DFT results

rhombohedral Cd3Li3Sn (R-3m, no. 166) by DFT (r2SCAN) -> unit-cell volume (hexagonal axes, 42 atoms) 812.3 Å³, volume per atom 19.34 Å³
rhombohedral CsF6I (R-3m, no. 166) by hybrid DFT (HSE06) -> unit-cell volume (hexagonal axes, 24 atoms) 529.6 Å³
tetragonal Hf2O8TiZr (I-4, no. 82) by SevenNet-l3i5 (machine-learned potential) -> unit-cell volume 268.5 Å³, number of formula units Z 2
Sc5InN6 (Pmmm) by DFT (r2SCAN) -> unit-cell volume 140.1 Å³, number of formula units Z 1
monoclinic Au3Ca2Co (C2/m, no. 12) by PET-OMat-S (machine-learned potential) -> unit-cell volume 241.0 Å³, number of formula units Z 2
cubic LiNiScSi (F-43m, no. 216) by DFT (r2SCAN) -> unit-cell volume (16 atoms) 209.4 Å³
tetragonal CsMgP (P4/nmm, no. 129) by r²SCAN+rVV10 -> unit-cell volume 170.2 Å³, number of formula units Z 2
Zr2SbO2 (Fmmm) by MACE-MPA-0 (machine-learned potential) -> unit-cell volume (20 atoms) 315.1 Å³
monoclinic O6PuRa2Sr (P21/c, no. 14) by DFT (r2SCAN) -> unit-cell volume 354.8 Å³, number of formula units Z 2, volume per atom 17.74 Å³
cubic CaO8SrY4 (F-43m, no. 216) by DFT (r2SCAN) -> unit-cell volume 912.9 Å³, number of atoms in the cell 56
rock-salt BrNa (Fm-3m, no. 225) by DFT (r2SCAN) -> unit-cell volume (8 atoms) 209.4 Å³, volume per atom 26.18 Å³
chalcopyrite As2CdSn by PBEsol+D3(BJ)+U -> unit-cell volume (Z = 4) 435.2 Å³